MgCu4Sn (F-43m) by DFT (r2SCAN) => unit cell volume (24 atoms) 341.9 Å³
BaSrZn₄AlSn₃ (I2₁2₁2₁) by DFT (r2SCAN) => conventional cell volume (40 atoms) 955.9 Å³
Sb2Se2Te (R3m) by PET-MAD-S 1.6+D3(BJ) (machine-learned potential) => unit cell volume (hexagonal axes, Z = 3) 433.4 Å³, volume per atom 28.89 Å³
SrCaPd₂CuGe₃ (P1) by DFT (r2SCAN) => conventional cell volume 322.4 Å³, number of atoms in the cell 16, volume per atom 20.15 Å³
GeSb₂Se₂Te₂ (Imm2) by WC => unit cell volume 410.7 Å³, number of formula units Z 2
AgIrPt4Al8 (P2/m) by PET-OMat-S (machine-learned potential) => cell volume V (Z = 1) 221.3 Å³
HfAu₂Al (P6₃/mmc) by DFT (PBEsol) => unit cell volume (Z = 2) 143.4 Å³
NbOCl₃ (C2/c) by r²SCAN+rVV10 => unit cell volume 982.0 Å³, number of formula units Z 8, volume per atom 24.55 Å³
La2YScO6 (R3) by DFT (r2SCAN) => unit cell volume (hexagonal axes) 455.3 Å³, number of formula units Z 3
TiMnRh₂ (P4/mmm) by DFT (r2SCAN) => volume of the conventional unit cell (Z = 1) 57.32 Å³
Fe6In2B (P-62m) by hybrid DFT (HSE06) => unit-cell volume 125.7 Å³, number of atoms in the cell 9
LuPtIn (Pnma) by DFT (r2SCAN) => volume of the conventional unit cell 251.4 Å³, number of formula units Z 4
Ta₂Ti₂Mo₅ (Fmm2) by DFT (r2SCAN) => unit cell volume 584.9 Å³, number of formula units Z 4
calcite-type GaBO3 (R-3c) by r²SCAN0 => conventional cell volume (hexagonal axes) 251.7 Å³, number of formula units Z 6
YGaO₂ (R-3m) by r²SCAN+rVV10 => volume of the unit cell (hexagonal axes, 24 atoms) 367.0 Å³
C₁₂H₁₂AgN₃O₃S (P-1) by r²SCAN+rVV10 => conventional cell volume 646.4 Å³, number of formula units Z 2
Sr₂Ag₂PtO₂Se₂ (I4/mmm) by SOGGA11 => unit-cell volume (Z = 2) 351.8 Å³
TlAu₂Sb (R-3m) by DFT (PBEsol) => unit-cell volume (hexagonal axes) 279.3 Å³, number of atoms in the cell 12
Np₂H₂I₃Cl (P3m1) by r²SCAN+rVV10 => cell volume V (Z = 1) 210.7 Å³
ordered Ge₀.₁₂₅Si₀.₈₇₅ (P-43m) by GFN1-xTB (tight binding) => unit cell volume 178.3 Å³, number of atoms in the cell 8
TaNbW₂Se₈ (Pmm2) by GFN1-xTB (tight binding) => cell volume 221.4 Å³, number of formula units Z 1
high-temperature BaGeO₃ by DFT (PBEsol) => unit cell volume (20 atoms) 334.1 Å³
ordered Sn₀.₅Ge₀.₅S₂ (Pc) by r²SCAN+D3(BJ)-ATM => unit cell volume (12 atoms) 303.7 Å³
Sc₃AsO₆ (P-3) by r²SCAN+D4 => cell volume V 257.8 Å³, number of atoms in the cell 20